TlCrHfSe4 in No. 10; r2SCAN+rVV10; 4p-projected electron count per Se site in the occupied bands: 4.6; selenium 4p band centre (filled states only, valence band top at zero): -2.75 eV
V4C3 in No. 65; PET-MAD-S 1.6 (machine-learned potential); wavenumber of the lowest-lying optical phonon at the Brillouin zone centre (negative if imaginary): 162.7 cm⁻¹